First-principles data

With r2SCAN+rVV10, we obtain for As2Ba6NP (P2_1/c) a bulk modulus B_0 of 35 GPa.

Calculations on GeNbSiTa (Pmm2) with HSE06 yield a bulk modulus B_0 of 182 GPa.

Calculations on CuIn4AlSe8 (P-42m) with r2SCAN+rVV10 yield a bulk modulus B_0 of 38 GPa.

Calculations on As3Ba2La7S2Se4 (I4/mmm) with r²SCAN yield a bulk modulus B_0 of 64 GPa.

With HSE06, we obtain for Ag2BeSnTe4 (I-42m) a bulk modulus B_0 of 44 GPa.

Calculations on Ni11PtTi4 (C2/m) with r²SCAN yield a bulk modulus B_0 of 217 GPa.

Calculations on CdCs2Na2P2 (R-3m) with PBEsol yield a bulk modulus B_0 of 16 GPa.

With r²SCAN, we obtain for Ba2O10P2U (P-1) a bulk modulus B_0 of 47 GPa.

Calculations on MnRhSe2 (Pmm2) with r2SCAN+rVV10 yield a bulk modulus B_0 of 34 GPa.

With MACE-MPA-0 (machine-learned potential), we obtain for TiTaRe3 (Fmm2) a bulk modulus B_0 of 299 GPa.

Calculations on As2GeHg2P2Sn (C2) with PET-MAD-S 1.6 (machine-learned potential) yield a bulk modulus B_0 of 63 GPa.

Calculations on copper niobate (P-1) with r²SCAN (remark: not the ground state) yield a bulk modulus B_0 of 110 GPa.

Calculations on C4H2Cl2N2 (P2_1/c) with r2SCAN+rVV10 yield a bulk modulus B_0 of 12 GPa.

With r2SCAN+rVV10, we obtain for Cs6TaTe8V (Pmn2_1) a bulk modulus B_0 of 14 GPa.

With PBEsol, we obtain for Zn2NiSi (P63/mmc) a bulk modulus B_0 of 139 GPa.

With LDA, we obtain for AlBN2 (P3m1) a bulk modulus B_0 of 258 GPa.

With r²SCAN, we obtain for GeRuV2 (Ama2) a bulk modulus B_0 of 221 GPa.

Calculations on Fe6Ge4Li (R-3m) with r²SCAN yield a bulk modulus B_0 of 125 GPa.

With r²SCAN, we obtain for NbTa2Zn (P2_1/m) a bulk modulus B_0 of 170 GPa.

Calculations on iridium diboride (Pmmn) with PBEsol yield a bulk modulus B_0 of 297 GPa.

With r²SCAN, we obtain for AlNbV2 (Fm-3m) a bulk modulus B_0 of 144 GPa.

Calculations on Sc2HfN3 (P-3m1) with r2SCAN+rVV10 yield a bulk modulus B_0 of 237 GPa.

With r²SCAN, we obtain for La2Te3Th (Immm) a bulk modulus B_0 of 66 GPa.

Calculations on In2Lu2S5Se (Cm) with PET-OMat-S+D3(BJ) (machine-learned potential) yield a bulk modulus B_0 of 39 GPa.